Crystal, Space group, Method, Remark, Result
Ag8Ga7MoO16, R-3m, HSE06, -, "unit cell volume (hexagonal axes, Z = 3) 1181 Å³"
Hf2TeSe4S2, C2, rVV10, -, unit cell volume (Z = 2) 467.9 Å³; volume per atom 26.00 Å³
Mo2Cr2C3, C2/m, r²SCAN, -, unit cell volume 148.2 Å³; number of atoms in the cell 14
SnWSe5, P1, r2SCAN+rVV10, -, unit cell volume (56 atoms) 1395 Å³
Al3As2Sb, I-4m2, PBEsol, -, unit cell volume (Z = 2) 299.3 Å³; volume per atom 24.94 Å³
Hg3SnF6, C2/m, r2SCAN+rVV10, -, unit cell volume (Z = 2) 340.8 Å³
WCuAl, P4/nmm, AM05, -, unit cell volume 83.66 Å³; number of formula units Z 2
lautite (CuAsS), Pnma, r2SCAN+rVV10, -, unit cell volume 228.1 Å³; number of formula units Z 4
SrAgAsO4, Cmcm, HSE06, -, unit cell volume 429.8 Å³; number of atoms in the cell 28
InPSe2S2, P1, r2SCAN+rVV10, -, unit cell volume 155.6 Å³; number of formula units Z 1; volume per atom 25.93 Å³
NaBiSe2, P4/mmm, r²SCAN, -, unit cell volume 103.3 Å³; number of formula units Z 1
CsAuSe4, Cmcm, r2SCAN+rVV10, -, unit cell volume (Z = 4) 823.2 Å³
TaNb3C2N2, P3m1, r²SCAN, -, unit cell volume 89.39 Å³; number of formula units Z 1
VFe, Pm-3m, MS-B86bl, doubtful, unit cell volume 24.21 Å³; number of formula units Z 1
vacancy-ordered double perovskite cesium hexachlorotellurate, -, r²SCAN, -, unit cell volume (36 atoms) 1173 Å³; volume per atom 32.58 Å³
KSrNbTcO6, P4mm, r²SCAN, -, unit cell volume 126.0 Å³; number of atoms in the cell 10; volume per atom 12.60 Å³